| formula | symmetry | theory | Re(ε) at 633 nm | imaginary dielectric function ε2(633 nm) |
|---|---|---|---|---|
| CuSbSe2 | Pm, No. 6 | r²SCAN+rVV10 | 9.5 | 13 |
| AgSn2Se4 | I-4, No. 82 | r²SCAN+rVV10 | 9.2 | 4.0 |
| TiFe4Pt | F-43m, No. 216 | r2SCAN | -3.4 | 29 |
| Ca2Rh3PtSi4 | P-4m2 | r2SCAN | -9.5 | 10 |
| Mg3Ni2Ga | Fd-3m, No. 227 | r2SCAN | -14 | 28 |
| IrPd2Al3 | P4/mmm, No. 123 | r2SCAN | -5.0 | 8.3 |
| Sr2CaGa2 | R-3m, No. 166 | r2SCAN | -2.0 | 14 |
| Mg4Rh2AlSi | P-6m2 | r2SCAN | 2.2 | 14 |
| Gd3InN | Pm-3m, No. 221 | r2SCAN | 11 | 21 |
| HfNiRhGa | F-43m, No. 216 | r2SCAN | 4.7 | 12 |
| MgAg7Zn5 | Imm2, No. 44 | r2SCAN | -22 | 21 |
| CeNiB4 | I4/mmm | r2SCAN | -1.0 | 17 |
| Ti2RhPd | I4/mmm, No. 139 | r2SCAN | -4.0 | 17 |
| Hf2Nb2Au | I4/mmm, No. 139 | r2SCAN | 0.62 | 25 |
| CaAuBi2 | P4/nmm, No. 129 | r²SCAN+rVV10 | -6.2 | 16 |
| Ti2SiSb3 | P-4m2, No. 115 | r2SCAN | 19 | 37 |
| NiPdAs4 | P2_1/c, No. 14 | r2SCAN | 12 | 34 |
| Y2Ni4GeP3 | P4mm | r2SCAN | 1.3 | 14 |
| TbCd2 | P6/mmm, No. 191 | r2SCAN | -7.0 | 12 |
| Y2Sc2Ge2C | I4/mmm | r2SCAN | 9.1 | 19 |
| Ti3MoNi | Cmcm, No. 63 | r2SCAN | -3.5 | 32 |
| SrZr3N4 | R-3m | r2SCAN | -4.3 | 1.7 |
| Sc6RhPd5 | Cmmm, No. 65 | r2SCAN | -4.6 | 6.5 |
| Sr2Cu4ZnGe3 | P-4m2, No. 115 | r2SCAN | -7.4 | 13 |